{"compound": "CoNiZr2", "space_group": "Amm2", "method": "PET-OMat-S (machine-learned potential)", "cell volume per atom [Å^3/atom]": 16.5}
{"compound": "90SiO2-10BaO glass (mol%)", "method": "r2SCAN with HSE06's shift", "remark": "a learned potential made the glass", "computed optical band gap Eg from the Tauc plot [eV]": 6.745, "refractive index at 633 nm": 1.511}
{"compound": "AgSeTl", "space_group": "Pnma", "system": "hole transport", "method": "HSE06+SOC", "absolute Seebeck coefficient S(T = 300 K) at doping level N = 1e+18 cm⁻³ [μV K⁻¹]": 558, "absolute Seebeck coefficient S(T = 300 K) at doping level N = 1e+19 cm⁻³ [μV K⁻¹]": 361, "absolute Seebeck coefficient S(T = 300 K) at doping level N = 1e+20 cm⁻³ [μV K⁻¹]": 175, "absolute Seebeck coefficient S(T = 300 K) at doping level N = 1e+21 cm⁻³ [μV K⁻¹]": 52}
{"compound": "Al2Ti", "space_group": "C2/m", "system": "titanium-site cadmium (CdTi), 1 in 18", "method": "r2SCAN+SOC", "density of states N(E) averaged over approximately EF ± 0.4 eV [states/eV per atom]": 0.443}
{"compound": "AgCdCl4Na", "space_group": "Imma", "method": "hybrid DFT (HSE06)", "computed band-gap energy [eV]": 3.96}
{"compound": "BaGe3Ir", "space_group": "Cmcm", "system": "neutral missing barium atom (VBa)", "method": "DFT (r2SCAN)", "vacancy-induced change in total magnetic moment [μ_B]": 0.00}
{"compound": "elemental silicon", "system": "sodium–carbon defect pair (Na(i)–C(Si))", "method": "hybrid DFT (HSE06)", "remark": "the host may rearrange around C_Si–Na_i(0); the host may rearrange around C_Si–Na_i(-1)", "metastable trap level Et − Ev (−/0) [eV]": 0.72, "metastable trap depth Ec − Et (−/0) [eV]": 0.43}
{"compound": "Ag4HfSc3", "space_group": "I4/mmm", "system": "I4/mmm order with 42% unlike pairs", "method": "hybrid DFT (HSE06)", "computed band-gap energy [eV]": 0.00}
{"compound": "InAl2GaAsSb3", "space_group": "Pm", "method": "revPBE0", "computed band-gap energy [eV]": 1.52}
{"compound": "CGaNTi3", "space_group": "P-3m1", "system": "neutral missing titanium atom (VTi) (next to 6 N), 48-atom cell, from the pure elements", "method": "SevenNet-0 (machine-learned potential)", "E_form [eV]": 3.79}
{"compound": "Cu2Th3S7", "space_group": "P63", "method": "DFT (r2SCAN)", "average net Bader charge per Cu atom [e]": 0.45, "average net Bader charge per Th atom [e]": 2.35, "average net Bader charge per S atom [e]": -1.14}
{"compound": "BaK4O12U3", "space_group": "Im-3m", "method": "DFT (r2SCAN)", "remark": "has imaginary modes", "high-frequency dielectric constant": 4.07, "refr. index": 2.02, "refractive index anisotropy (Δn)": 0.000, "sub-bandgap reflectance": 0.114, "electronic part of the polarisability (αel) [Å³ per formula unit]": 41.5, "wavenumber of the highest-lying longitudinal polar phonon [cm-1]": 787}
{"compound": "GaO5SbSr", "space_group": "C2/c", "system": "hole transport", "method": "r2SCAN+SOC", "absolute Seebeck coefficient S(T = 900 K) at doping level N = 1e+18 cm⁻³ [μV K⁻¹]": 799, "absolute Seebeck coefficient S(T = 900 K) at doping level N = 1e+19 cm⁻³ [μV K⁻¹]": 600, "absolute Seebeck coefficient S(T = 900 K) at doping level N = 1e+20 cm⁻³ [μV K⁻¹]": 402, "absolute Seebeck coefficient S(T = 900 K) at doping level N = 1e+21 cm⁻³ [μV K⁻¹]": 202}
{"compound": "Nb3Ti", "space_group": "Fm-3m", "system": "(110) facet, 13.8 Å film", "method": "DFT (r2SCAN)", "surface energy per unit area [J m-2]": 2.09}
{"compound": "Al2InN2Sb", "space_group": "Cm", "method": "hybrid DFT (HSE06)", "computed band-gap energy [eV]": 0.00}
{"compound": "hafnium germanate", "space_group": "Cmmm", "method": "DFT (r2SCAN)", "a-axis lattice constant [angstrom]": 6.486, "cell parameter along the b axis [angstrom]": 6.623, "cell length c [angstrom]": 3.044, "mass density [g cm⁻³]": 8.002, "⟨dNN⟩ [angstrom]": 1.932, "shortest Ge nearest-neighbour distance [angstrom]": 1.883}
{"compound": "La", "space_group": "P6/mmm", "method": "DFT (r2SCAN)", "modulus of rigidity [GPa]": 7.5, "modulus of elasticity [GPa]": 20.5, "Poisson's ratio ν": 0.37, "mass density [g cm⁻³]": 6.19, "bulk modulus under hydrostatic loading [GPa]": 26.1, "universal anisotropy index A^U": 1.4, "experimental value": "La (P63/mmc): Poisson's ratio 0.288 (derived from other measured elastic data); La (double hcp, P63/mmc): density 6.2 g/cm³ (298 K); La (hexagonal, P63/mmc): Young's modulus 38.4 GPa (298 K), bulk modulus 28 GPa; La (α, hexagonal, P63/mmc): shear modulus 15 GPa"}
{"compound": "Mn2Ni6PdPt5Ru2", "space_group": "Fmm2", "method": "DFT (r2SCAN)", "magnetic moment per atom [μB/atom]": 1.23}
{"compound": "fluorite-type silicon(IV) oxide", "method": "HSE06+BSE", "binding energy of the first direct exciton [eV]": 0.336, "index of refraction n at a wavelength of 589 nm accounting for electron-hole attraction": 1.998, "experimental value": "SiO2 (amorphous): refractive index 1.46 (infrared); SiO2 (α-quartz, P3121): exciton binding energy 0.6 eV (single crystal, approximate, absorption edge minus first exciton peak)"}
{"compound": "zavaritskite (bismuthyl fluoride)", "system": "hole transport", "method": "HSE06+SOC", "absolute Seebeck coefficient S(T = 300 K) at doping level N = 1e+18 cm⁻³ [μV K⁻¹]": 700, "absolute Seebeck coefficient S(T = 300 K) at doping level N = 1e+19 cm⁻³ [μV K⁻¹]": 501, "absolute Seebeck coefficient S(T = 300 K) at doping level N = 1e+20 cm⁻³ [μV K⁻¹]": 303, "absolute Seebeck coefficient S(T = 300 K) at doping level N = 1e+21 cm⁻³ [μV K⁻¹]": 115}
{"compound": "Hf6InSn", "space_group": "P4/mmm", "method": "DFT (r2SCAN)", "unscreened plasma frequency [eV]": 3.37, "√⟨v_F²⟩ [×10⁵ m/s]": 3.74, "resistivity–mean free path product (ρλ) [×10⁻¹⁶ Ω m²]": 17.1, "lowest plasma frequency ωp [eV]": 3.24, "Drude plasma energy (maximum over directions) [eV]": 3.43, "best-axis ρλ [×10⁻¹⁶ Ω m²]": 16.4}
{"compound": "Cs2F4Pd", "space_group": "P4/mmm", "method": "DFT (r2SCAN)", "c-axis hole effective mass [m0]": 0.89}
{"compound": "chalcopyrite lithium selenoindate", "system": "conduction-band electrons", "method": "r2SCAN+SOC", "absolute Seebeck coefficient S(T = 300 K) at doping level N = 1e+18 cm⁻³ [μV K⁻¹]": -317, "absolute Seebeck coefficient S(T = 300 K) at doping level N = 1e+19 cm⁻³ [μV K⁻¹]": -139, "absolute Seebeck coefficient S(T = 300 K) at doping level N = 1e+20 cm⁻³ [μV K⁻¹]": -39}
{"compound": "Mg2CdZnO4", "space_group": "I-42m", "system": "Tb on Cd's site", "method": "r2SCAN with HSE06 band edges", "remark": "further charges may be stable; 4f levels left out", "trap level Et − Ev (0/+) [eV]": 2.92, "trap depth Ec − Et (0/+) [eV]": 0.07}